Computed values

[TPSS] CsBrI2 (space group R-3m): E_form = -0.9 eV atom⁻¹
[DFT (r2SCAN)] Ca6SeS5 (space group C2/m): vibrational contribution to the free energy at 50 K = 36 meV atom⁻¹, vibrational contribution to the free energy at 100 K = 33 meV atom⁻¹, vibrational contribution to the free energy at 200 K = 18 meV atom⁻¹, vibrational contribution to the free energy at 298 K = -7 meV atom⁻¹, vibrational contribution to the free energy at 600 K = -127 meV atom⁻¹, vibrational contribution to the free energy at 1000 K = -345 meV atom⁻¹
[DFT (r2SCAN)] TiNiGe (space group P3m1): E_form = -0.7 eV atom⁻¹
[DFT (r2SCAN)] FePd6Pt (space group Fm-3m): calculated band gap Eg = 0.0 eV
[r2SCAN with spin–orbit coupling] Bi4Te5Se (space group C2/m) (remark: The undoped crystal's own electrons and holes change the coefficient by 10 μV/K or more up to 10²¹ per cm³ at 300 K, up to 10²¹ at 600 K and up to 10²¹ at 900 K, and the second set's often at heavier doping and lower temperature too. Those values, of which some even have their sign reversed, hang on the overlap, and on giving electrons and holes the same relaxation time. r2SCAN can close a real gap. HSE06 gives these bands no gap): Seebeck coefficient S of the undoped material at room temperature along the principal axis of lowest conductivity = 49 μV/K, Seebeck coefficient S of the undoped material at 600 K along the principal axis of lowest conductivity = 76 μV/K, Seebeck coefficient S of the undoped material at 900 K along the principal axis of lowest conductivity = 66 μV/K
[r2SCAN+U+rVV10] NiMn2O8 (space group P-3): vibrational contribution to the free energy at 50 K = 80 meV atom⁻¹, vibrational contribution to the free energy at 100 K = 78 meV atom⁻¹, vibrational contribution to the free energy at 200 K = 68 meV atom⁻¹, vibrational contribution to the free energy at 298 K = 51 meV atom⁻¹, vibrational contribution to the free energy at 600 K = -33 meV atom⁻¹, vibrational contribution to the free energy at 1000 K = -198 meV atom⁻¹
[DFT (PBEsol)] Sc6Al2NO (space group Fm-3m): B0 = 113 GPa
[DFT (r2SCAN)] SrBePF (space group P4/nmm): average volume of strontium atoms by Bader partitioning = 16.7 Å^3, average volume of beryllium atoms by Bader partitioning = 2.5 Å^3, average volume of phosphorus atoms by Bader partitioning = 32.9 Å^3, average volume of fluorine atoms by Bader partitioning = 13.3 Å^3
[DFT (r2SCAN)] Rb2CoPu3O12 (space group R-3m): distance to the convex hull = 101 meV atom⁻¹, energy of cohesion = 5.07 eV atom⁻¹, D_calc = 6.55 g/cc, formation energy per atom including spin-orbit coupling = -2.381 eV atom⁻¹
[DFT (r2SCAN)] Y3ScSn2C (space group Immm): elastic stiffness C44 = 35.5 GPa, elastic stiffness C55 = 32.8 GPa, elastic stiffness C66 = 63.5 GPa
[DFT (r2SCAN)] La2Cu4GaGe3 (space group P-4m2): absorption cross section per unit volume of a small sphere in water from 400 to 700 nm = 17 μm²/μm³, absorption cross section per unit volume of a small sphere in water from 700 to 1350 nm = 7.9 μm²/μm³
[DFT (PBEsol)] KGaSe2 (space group C2/c), biaxially strained by +1.6% in the (001) plane: strain energy Es = 1.163 meV atom⁻¹, mean biaxial stress (tension positive) = 0.379 GPa
[r2SCAN with spin–orbit coupling] monoclinic lanthanum vanadate, holes in the valence band: S (300 K, doping 1e+18 cm⁻³) = 668 μV/K, S (300 K, doping 1e+19 cm⁻³) = 470 μV/K, S (300 K, doping 1e+20 cm⁻³) = 277 μV/K, S (300 K, doping 1e+21 cm⁻³) = 112 μV/K
[r2SCAN+U] Cs2AcPu3O12 (space group C2/m): valence band edge splitting ΔEv between spin channels = 0.57 eV, opposite-spin conduction band edge above the CBM = 0.23 eV
[DFT (r2SCAN)] YSc2As3 (space group Immm): N_4d(EF) of Y in states/(eV·Y atom) = 0.11, N_3d(EF) of Sc in states/(eV·Sc atom) = 0.12, N_4s(EF) of As in states/(eV·As atom) = 0.00, N_4p(EF) of As in states/(eV·As atom) = 0.075
[DFT (r2SCAN)] BaAuZn2 (space group Cmcm): interband contribution to ε2 at 3 eV = 9.8, interband contribution to ε2 at 5 eV = 3.8
[HISS] BiSb3S6 (space group Cm), at 1 GPa: calculated Eg^dir = 1.117 eV
[DFT (r2SCAN)] ZrSi2-type hafnium digermanide, (131)-oriented surface: E_surf = 1.2 J/m²
[DFT (r2SCAN)] hexagonal perovskite Ba3CaRu2O9, (0001)-oriented surface, outermost layer a half layer of Ca, subsurface 3 O, from the bulk band edges: VBM depth below vacuum = 3.1 eV
[r2SCAN+rVV10] Zn(C2H3O2)2·2H2O (space group C2/c): modulus of rigidity = 8 GPa, Young's modulus of elasticity = 22 GPa
[HSE12] BaAu2Ga2 (space group I4/mmm), +2.25% uniaxial strain along [001]: lowest zone-center optical phonon frequency (negative if imaginary) = 54.03 cm-1
[r2SCAN+rVV10 with HSE06 band edges] In(101) (I4/mmm)/Ag2BaS2(0001) (P-3m1) (remark: this method failed a lab check: a barrier's change between two metals on one substrate): n-type SBH = 0.50 eV, p-type SBH = 1.49 eV
[Boltzmann equation in r2SCAN+rVV10] In4SnTe4 (space group I-4), temperature: 300: κl,avg (300 K, phonon BTE, r2SCAN) = 2.71 W/(m·K), smallest eigenvalue of the κL tensor at room temperature (r2SCAN-BTE) = 2.32 W/(m·K), highest-to-lowest directional ratio of lattice thermal conductivity κl at room temperature obtained by solving the BTE with r2SCAN force constants = 1.25, average phonon linewidth-to-frequency ratio at room temperature from the Boltzmann transport equation with r2SCAN = 1.40 %, wave-like tunneling fraction of the lattice thermal conductivity at room temperature from the Boltzmann transport equation with r2SCAN = 2.00 %
[r2SCAN+rVV10] Zr3RhO (space group Cmcm), (001) surface: E_surf = 2.0 J/m²